Crystal; Symmetry; Theory; Result
tetragonal arsenic(III) oxychloride; P4/nmm, tetragonal; BLYP+D3; unit cell volume (Z = 2) 102.9 Å³
pyroxene-type BiGaO3; -; MACE-MPA-0+D3(BJ) (machine-learned potential); "unit cell volume 281.5 Å³; number of formula units Z 4"
tetragonal AsNb4Ni; P4/mcc, tetragonal; GGA-PBEsol; "unit cell volume 191.4 Å³; number of atoms in the cell 12"
Lu3ScOs8; P3m1; GGA-PBE; unit cell volume (12 atoms) 206.9 Å³